crystal & symmetry & theory & volume [Å³ per atom] \\
\hline
K2LiCuTe2 & P-4m2 & r2SCAN+rVV10 & 27.6 \\
NaLi(BF$_4$)$_2$ & #155 & HSE06 & 11.4 \\